First-principles data

| Formula | Space group | Theory | Result |
|---|---|---|---|
| Co2Ga4Mn | P4/mmm | r2SCAN meta-GGA | unit cell volume 95.62 Å³; number of atoms in the cell 7 |
| GaSc2Zn5 | Amm2 | MACE-MPA-0 (machine-learned potential) | unit cell volume (16 atoms) 265.3 Å³ |
| Hf3Sn | Fm-3m | PW91 | unit cell volume 346.5 Å³; number of formula units Z 4 |
| chalcopyrite AuInTe2 | - | r2SCAN+rVV10 | volume of the conventional unit cell (16 atoms) 524.3 Å³ |